{"formula": "monoclinic ordered Ba0.5Ca0.5LaSe2", "sg": "No. 10", "xc": "r²SCAN+rVV10", "atomic volume [Å^3/atom]": 29.3}
{"formula": "triclinic C11H12F6", "sg": "No. 2", "xc": "r²SCAN+rVV10", "a-axis hole effective mass [m_e]": 5.3}
{"formula": "orthorhombic AuGa4Se7", "sg": "No. 31", "xc": "r²SCAN+rVV10", "intraband plasma frequency [eV]": 2.03, "root-mean-square Fermi velocity [×10⁵ m/s]": 3.47, "bulk resistivity × electron mean free path [×10⁻¹⁶ Ω m²]": 43.6, "minimum plasma energy ħω_p [eV]": 0.37, "maximum plasma energy ħω_p [eV]": 3.47, "resistivity scaling figure of merit ρλ for the best axis [×10⁻¹⁶ Ω m²]": 15.1}
{"formula": "YNiCu4", "sg": "P-6m2", "case": "(10-11) surface, ending in YCu2 over Ni", "xc": "r2SCAN", "work function Φ [eV]": 3.40}
{"formula": "NaCa2Se", "sg": "P4/nmm", "xc": "r2SCAN", "B_0 [GPa]": 21}
{"formula": "tetragonal Sc12AgAl3", "sg": "No. 123", "xc": "r2SCAN", "volume dependence of the magnetic moment, ∂ln m/∂ln V": 0.62, "B [GPa]": 65.1}
{"formula": "orthorhombic Sr4FePtO8", "sg": "No. 65", "case": "temp. 300 K", "xc": "r²SCAN+U", "phonon frequency below which 50% of the heat is carried for a grain size of 100 nm [cm-1]": 68, "phonon frequency below which 90% of the heat is carried for a grain size of 100 nm [cm-1]": 235}
{"formula": "tetragonal TiCu2P", "sg": "No. 141", "case": "neutral copper vacancy defect, lattice site 8e, (x, y, z) = (0, 0.25, 0.28), at the Cu-rich chemical potential", "xc": "r2SCAN", "E_f (unrelaxed) [eV]": 0.71, "change in total magnetic moment [Bohr magnetons]": 0.0}